DFT results

We ran r2SCAN+rVV10 on ordered Mg0.5Hg0.5Se [P3m1, no. 156] and found that its non-polar reference's energy above the crystal is 98.6 meV/atom.